CaLaNb₂O₃N₃ (Pm, no. 6)
functional: r2SCAN with the gap of HSE06, with independent particles
maximum refractive index over all polarization directions at a wavelength of 633 nm: 2.94